DFT results

SnKI$_{2}$Br (space group P4/mmm, tetragonal) by DFT-PBEsol → unit-cell volume (Z = 1) 213.5 Å³, volume per atom 42.69 Å³
CsLi2P (space group Pmmn) by DFT (LDA) → unit-cell volume 186.1 Å³, number of atoms in the cell 8
PbKBr$_{3}$ (space group Amm2, orthorhombic) by PET-MAD-S 1.6 (machine-learned potential) → unit cell volume (20 atoms) 773.6 Å³
Zn$_{4}$CdTe$_{5}$ (space group P3m1, trigonal) by r2SCAN+rVV10 → unit-cell volume 587.3 Å³, number of atoms in the cell 20
Al$_{2}$CaO$_{4}$ (space group Cmcm, orthorhombic) by DFT-r2SCAN → volume of the unit cell (28 atoms) 265.7 Å³
LiSCN (space group C2/m, monoclinic) by r2SCAN+rVV10 → cell volume 240.0 Å³, number of atoms in the cell 16
Ba$_{10}$O$_{26}$P$_{6}$ (space group P$\bar{1}$, triclinic) by PBE0 → unit cell volume 690.5 Å³, number of formula units Z 1
HgAg$_{2}$SiSeS$_{3}$ (space group Cm, monoclinic) by r2SCAN+rVV10 → cell volume V 362.2 Å³, number of formula units Z 2
TiNb3CN3 (space group R3m) by DFT-PBEsol → conventional cell volume (hexagonal axes, Z = 3) 248.8 Å³
Se$_{5}$S$_{3}$ (space group P1, triclinic) by r2SCAN+D3(BJ) → unit cell volume 222.1 Å³, number of atoms in the cell 8, volume per atom 27.76 Å³
AlZn$_{2}$Pt (space group P4/mmm, tetragonal) by DFT-HSE06 → conventional cell volume (Z = 1) 57.69 Å³, volume per atom 14.42 Å³
L10 FeNi (space group P4/mmm, tetragonal) by DFT-PBE → unit cell volume (Z = 1) 22.60 Å³
Sn$_{3}$Nb$_{4}$ (space group I4/mmm, tetragonal) by DFT-r2SCAN → volume of the conventional unit cell 274.7 Å³, number of atoms in the cell 14
AlGa$_{2}$NAs$_{2}$ (space group I$\bar{4}$m2, tetragonal) by DFT-PBE → cell volume V (Z = 2) 228.9 Å³
SnCdCu$_{2}$Se$_{3}$S (space group Cm, monoclinic) by HSE03 → conventional cell volume 384.6 Å³, number of atoms in the cell 16, volume per atom 24.04 Å³
PbCa$_{2}$Si$_{3}$O$_{9}$ (space group P$\bar{1}$, triclinic) by DFT-r2SCAN → unit-cell volume 393.9 Å³, number of atoms in the cell 30, volume per atom 13.13 Å³